{"formula": "Ir3RhSi4", "sg": "Pm", "xc": "r2SCAN", "average QTAIM atomic volume of Rh [Å3]": 16.4, "average QTAIM atomic volume of Ir [Å3]": 19.2, "average QTAIM atomic volume of Si [Å3]": 9.4}
{"formula": "Sb2Se2Te", "sg": "R3m", "xc": "r2SCAN+D3(BJ)", "frequency of the lowest Γ-point optical mode (negative values denote imaginary frequencies) [cm^-1]": 45.62}
{"formula": "Tb5Tl3", "sg": "I4/mcm", "xc": "r2SCAN", "remark": "4f moments left out", "d(log moment)/d(log volume)": 0.19, "inverse volume compressibility [GPa]": 53.4}
{"formula": "AgCl5CsZn", "sg": "C2/c", "xc": "r2SCAN+rVV10 shifted to the HSE06 gap", "n(589 nm) at 6° from c": 0.58, "refractive index at 589 nm for light polarized almost perpendicular to the bc plane": 1.86, "refractive index at 589 nm for light polarized along b": 2.19}
{"formula": "As2CuO7Sc", "sg": "C2", "xc": "r2SCAN", "elastic modulus c46 [GPa]": -1.1}
{"formula": "CoO8P2Sn", "sg": "P21/m", "xc": "HSE06", "computed direct band gap [eV]": 3.58, "computed band gap in the presence of spin-orbit coupling [eV]": 3.55}
{"formula": "CaIn5Ni", "sg": "P4/mmm", "xc": "r2SCAN", "average volume per atom [Å^3/atom]": 23}
{"formula": "O4WZn", "sg": "C2/c", "case": "holes", "xc": "r2SCAN + spin-orbit coupling", "(PF/τ)_max (300 K) [×10¹⁰ W/(m K² s)]": 12, "(PF/τ)_max (600 K) [×10¹⁰ W/(m K² s)]": 25, "(PF/τ)_max (900 K) [×10¹⁰ W/(m K² s)]": 35}
{"formula": "Br5Li2Mn", "sg": "Cm", "xc": "PBEsol", "lattice constant a [Å]": 10.17, "lattice parameter b [Å]": 8.458, "lattice constant c [Å]": 5.919, "mass per unit volume [g/cm3]": 3.732, "nearest-neighbor distance averaged over all atoms [Å]": 2.472, "angle β between the conventional lattice vectors a and c [degrees]": 125.0}
{"formula": "SbScSe3", "sg": "P21/m", "case": "antimony-on-selenium antisite, crystallographic site 2e at (0.4, 0.25, 0.16), synthesis conditions most favoring the defect", "xc": "r2SCAN+rVV10 with HSE06 band edges", "defect formation energy at mid-gap [eV]": 0.69}
{"formula": "BiCr2Te6", "sg": "P-31m", "xc": "SevenNet-l3i5 (machine-learned potential)", "remark": "doubtful: it relaxed to a cell whose proportions differ from the given one's by over 8%", "frequency of the lowest Γ-point optical mode (negative values denote imaginary frequencies) [cm^-1]": 18.44}
{"formula": "RaZrN2", "sg": "P4/nmm", "xc": "r2SCAN", "electron effective mass m* [m0]": 0.34}
{"formula": "Au0.5Fe0.5", "sg": "Im-3m", "case": "random substitutional alloy", "xc": "r2SCAN", "remark": "The cell didn't keep the structure that is given, since it was strained by 21%, so its values are those of a distorted form", "E_mix [meV/atom]": 95.3, "interaction parameter of mixing Ω_mix [eV per shared site]": 0.381, "spin magnetisation per atom [μB per atom]": 1.53, "mass per unit volume [g/cm3]": 13.91, "volume expansion relative to Vegard's rule [%]": 13.9}
{"formula": "ordered ZnTe0.75Se0.25", "sg": "P-43m", "case": "zinc vacancy", "xc": "r2SCAN+rVV10 with HSE06 band edges", "number of unpaired electrons in the -1 charge state": 1, "number of unpaired electrons in the -2 charge state": 0.00}
{"formula": "Ta3Zr4", "sg": "P6/mmm", "xc": "r2SCAN", "DOS(E_F) (with SOC) [per eV per atom]": 1.28, "atomization energy per atom with SOC [eV atom⁻¹]": 6.30}
{"formula": "BiFO2Zn", "sg": "P4mm", "xc": "r2SCAN", "average QTAIM atomic volume of Bi [Å3]": 21.1, "average QTAIM atomic volume of Zn [Å3]": 10.0, "average QTAIM atomic volume of O [Å3]": 13.2, "average QTAIM atomic volume of F [Å3]": 14.9}